Calculated properties

We ran DFT-r2SCAN on D022 TaNi3(112) surface (space group I4/mmm, #139) (remark: on (112), next to Ni and Ta) and found that its DFT-r2SCAN energy of side-by-side CH4 dissociation products is -0.63 eV.